Task: estimate the BLYP result for ZnCu₂SiS₂Se₂ (Fmm2) (remark: doubtful).
Answer: mh* (harmonic average over directions) 0.296 m_0

Task: estimate the r2SCAN+rVV10 result for BeTl₃Cl₅ (I4/mcm).
Answer: distance to the convex hull 0.0 meV atom⁻¹, cohesive energy (E_coh) 3.37 eV atom⁻¹, theoretical density 5.65 g/cm3 and energy of formation including the spin-orbit interaction -1.360 eV atom⁻¹